DFT results

When CuInTe2 (space group Pmn21) is calculated with r2SCAN+rVV10, the isochoric heat capacity (50 K) is 47.6 J/(mol K), the isochoric heat capacity (100 K) is 78.0 J/(mol K), the isochoric heat capacity (200 K) is 93.2 J/(mol K), the isochoric heat capacity (298 K) is 96.8 J/(mol K), the isochoric heat capacity (600 K) is 99.2 J/(mol K) and the isochoric heat capacity (1000 K) is 99.6 J/(mol K).
We ran r²SCAN on the Ca-Mg-Rh compound CaMg11Rh (space group C2/m, no. 12) and found that its energy above hull is 43 meV/atom, its cohesive energy is 2.14 eV/atom, its states at Fermi level is 0.49 per eV per atom, its unenhanced Sommerfeld coefficient is 15.1 mJ/(mol K²) and its density is 2.33 g/cm³.
We ran r2SCAN+rVV10 on Ca2PdSb2 (space group C2/m) and found that its energy above hull is 54 meV/atom, its cohesive energy is 3.88 eV/atom, its states at Fermi level is 0.50 per eV per atom, its unenhanced Sommerfeld coefficient is 5.90 mJ/(mol K²), its density is 5.62 g/cm³ and its formation energy with spin-orbit coupling is -0.988 eV/atom.
When the Li-Pd-Cd compound Li4PdCd (space group Cmcm, no. 63) is calculated with r²SCAN, the energy above hull is 6 meV/atom, the cohesive energy is 2.19 eV/atom, the states at Fermi level is 0.34 per eV per atom, the unenhanced Sommerfeld coefficient is 4.80 mJ/(mol K²) and the density is 4.33 g/cm³.
When the Mg-Ag-Zn compound Mg4AgZn (space group I422, no. 97) is calculated with r²SCAN, the energy above hull is 22 meV/atom, the cohesive energy is 1.97 eV/atom, the states at Fermi level is 0.31 per eV per atom, the unenhanced Sommerfeld coefficient is 4.32 mJ/(mol K²) and the density is 3.76 g/cm³.
We ran r²SCAN on Ta3Ge (space group P42/n) and found that its isochoric heat capacity (50 K) is 31.2 J/(mol K), its isochoric heat capacity (100 K) is 66.4 J/(mol K), its isochoric heat capacity (200 K) is 88.8 J/(mol K), its isochoric heat capacity (298 K) is 94.4 J/(mol K), its isochoric heat capacity (600 K) is 98.4 J/(mol K) and its isochoric heat capacity (1000 K) is 99.2 J/(mol K).
When BaPt3Si (space group P4mm) is calculated with r²SCAN, the energy above hull is 21 meV/atom, the cohesive energy is 5.65 eV/atom, the states at Fermi level is 0.19 per eV per atom, the unenhanced Sommerfeld coefficient is 2.20 mJ/(mol K²), the density is 12.63 g/cm³ and the formation energy with spin-orbit coupling is -0.850 eV/atom.
When the Mo-Fe-Pt compound MoFe4Pt5 (space group P4/mmm, no. 123) is calculated with r²SCAN, the energy above hull is 9 meV/atom, the cohesive energy is 5.60 eV/atom, the states at Fermi level is 0.58 per eV per atom, the unenhanced Sommerfeld coefficient is 13.6 mJ/(mol K²), the density is 15.18 g/cm³ and the formation energy with spin-orbit coupling is -0.322 eV/atom.
When Pd6AlSn (space group P4/mmm) is calculated with r²SCAN, the energy above hull is 32 meV/atom, the cohesive energy is 4.48 eV/atom, the states at Fermi level is 0.65 per eV per atom, the unenhanced Sommerfeld coefficient is 12.24 mJ/(mol K²), the density is 10.66 g/cm³ and the formation energy with spin-orbit coupling is -0.540 eV/atom.
We ran r2SCAN+rVV10, harmonic on Sc2GeTe (space group R-3m, no. 166) (element: Ge) and found that its ratio of the lowest phonon gap's upper edge to its lower (1 if there is no gap) by r2SCAN is 1.06, its zero-point energy by r2SCAN is 30.8 meV per atom, its vibrational entropy at 298 K by r2SCAN is 132.8 J/(mol K), its mean frequency of Ge's vibrations by r2SCAN is 168 cm⁻¹, its mean force constant of Ge by r2SCAN is 134 N/m and its root-mean-square displacement of Ge along one axis at 0 K by r2SCAN is 0.0401 Å.
We ran a learned potential, harmonic, at constant volume, without any electrons' part, on a structure that the potential relaxed and DFT didn't on the Y-Cd-Ga compound YCdGa3 (space group I-4m2, no. 119) (element: Y) and found that its harmonic heat capacity at 298 K by a learned potential is 120.0 J/(mol K).
When the Ti-Pd compound TiPd (space group P4/mmm, no. 123) is calculated with PBEsol+DMFT, the electronic heat capacity coefficient γ is 7.474 mJ/(mol K²).
When Ti8MoSi2 (space group C2/m) is calculated with r²SCAN, the energy above hull is 110 meV/atom, the cohesive energy is 5.07 eV/atom, the states at Fermi level is 0.82 per eV per atom, the unenhanced Sommerfeld coefficient is 21.3 mJ/(mol K²) and the density is 4.96 g/cm³.
We ran r²SCAN on the Re-Al compound ReAl12 (space group Im-3, no. 204) and found that its energy above hull is 0.0 meV/atom, its cohesive energy is 4.03 eV/atom, its states at Fermi level is 0.19 per eV per atom, its unenhanced Sommerfeld coefficient is 5.9 mJ/(mol K²), its density is 4.04 g/cm³ and its formation energy with spin-orbit coupling is -0.131 eV/atom. Experimentally, it has a density of 3.97 g/cm³ (X-ray).
We ran PBEsol+DMFT on Ti6C3S2 (space group C2/m, no. 12) ((100) in-plane biaxial strain of +2%) and found that its electronic heat capacity coefficient γ is 13.40 mJ/(mol K²).
When CoNi2Ga (space group P4/mmm) (-3% biaxial strain in the (001) plane, other dimensions held) is calculated with PBEsol+DMFT, the electronic heat capacity coefficient γ is 41.24 mJ/(mol K²).
We ran r²SCAN on the Co-Ir-Ga compound CoIr6Ga5 (space group Immm, no. 71) and found that its energy above hull is 0.0 meV/atom, its cohesive energy is 5.52 eV/atom, its states at Fermi level is 0.15 per eV per atom, its unenhanced Sommerfeld coefficient is 4.2 mJ/(mol K²), its density is 15.81 g/cm³ and its formation energy with spin-orbit coupling is -0.353 eV/atom.
We ran PBEsol+DMFT on 1T-niobium(IV) telluride (NbTe2) and found that its electronic heat capacity coefficient γ is 5.817 mJ/(mol K²). In experiments on NbTe2 (C2/m), the Sommerfeld coefficient is 3 mJ/(mol K²).
When the Fe-Co compound Fe7Co9 (space group I4/mmm, no. 139) is calculated with PBEsol+DMFT, the electronic heat capacity coefficient γ is 276.6 mJ/(mol K²).
We ran r²SCAN on Sc4Sb2AsTe (space group P2/m, no. 10) and found that its energy above hull is 47 meV/atom, its cohesive energy is 4.58 eV/atom, its states at Fermi level is 0.29 per eV per atom, its unenhanced Sommerfeld coefficient is 5.36 mJ/(mol K²), its density is 5.38 g/cm³ and its formation energy with spin-orbit coupling is -1.286 eV/atom.
When the Hf-Co-Ir compound Hf2CoIr (space group P4/mmm, no. 123) is calculated with r²SCAN, the energy above hull is 7 meV/atom, the cohesive energy is 6.88 eV/atom, the states at Fermi level is 0.49 per eV per atom, the unenhanced Sommerfeld coefficient is 4.64 mJ/(mol K²), the density is 15.01 g/cm³ and the formation energy with spin-orbit coupling is -0.744 eV/atom.
We ran r²SCAN on MnFeB3 (space group Cmcm) and found that its isochoric heat capacity (50 K) is 5.0 J/(mol K), its isochoric heat capacity (100 K) is 25.5 J/(mol K), its isochoric heat capacity (200 K) is 60.5 J/(mol K), its isochoric heat capacity (298 K) is 83.5 J/(mol K), its isochoric heat capacity (600 K) is 110.5 J/(mol K) and its isochoric heat capacity (1000 K) is 119.5 J/(mol K).
We ran PBEsol+DMFT on the (11-20) surface of Co-Ag-Al compound Co2AgAl4 (space group R3m, no. 160) (5.6 Å thick) and found that its electronic heat capacity coefficient γ is 55.097 mJ/(mol K²).
We ran PBEsol+DMFT on the Co-Ni-In compound Co2NiIn3 (space group P4/mmm, no. 123) and found that its electronic heat capacity coefficient γ is 23.646 mJ/(mol K²).
We ran r²SCAN on the Mg-Ag-Al compound Mg8Ag6Al (space group R-3, no. 148) and found that its energy above hull is 76 meV/atom, its cohesive energy is 2.41 eV/atom, its states at Fermi level is 0.39 per eV per atom, its unenhanced Sommerfeld coefficient is 13.8 mJ/(mol K²) and its density is 4.73 g/cm³.
We ran PBEsol+DMFT on the Nb-Fe-Ni compound Nb3Fe2Ni (space group I4/mmm, no. 139) and found that its electronic heat capacity coefficient γ is 43.344 mJ/(mol K²).
When a (010) film of LaRu2B2 (about 9 Å thick) is calculated with PBEsol+DMFT, the electronic heat capacity coefficient γ is 5.955 mJ/(mol K²).
We ran r²SCAN on barium zinc germanide (BaZnGe) (space group P-6m2, no. 187) and found that its energy above hull is 5 meV/atom, its cohesive energy is 3.05 eV/atom, its states at Fermi level is 0.24 per eV per atom, its unenhanced Sommerfeld coefficient is 1.71 mJ/(mol K²) and its density is 5.54 g/cm³.
When Nb6RhAu (space group Pm-3) is calculated with PET-OMAD-S (machine-learned potential), the mean linear thermal expansion coefficient at 300 K is 8.159 10⁻⁶/K, the mean Grüneisen parameter at 300 K is 1.893, the heat capacity at constant pressure at 300 K is 195.12 J/(mol K) and the entropy at 298.15 K is 302.00 J/(mol K).
We ran r²SCAN on CrNi9Al2 (space group P4/mmm) and found that its energy above hull is 4 meV/atom, its cohesive energy is 4.66 eV/atom, its states at Fermi level is 0.74 per eV per atom, its unenhanced Sommerfeld coefficient is 20.8 mJ/(mol K²) and its density is 8.03 g/cm³.
We ran r²SCAN on the Y-Au-Sn compound YAu4Sn (space group P6/mmm, no. 191) and found that its energy above hull is 81 meV/atom, its cohesive energy is 3.98 eV/atom, its states at Fermi level is 0.40 per eV per atom, its unenhanced Sommerfeld coefficient is 5.64 mJ/(mol K²), its density is 13.29 g/cm³ and its formation energy with spin-orbit coupling is -0.465 eV/atom.
We ran PBEsol+DMFT on B19 NbPt and found that its electronic heat capacity coefficient γ is 4.256 mJ/(mol K²).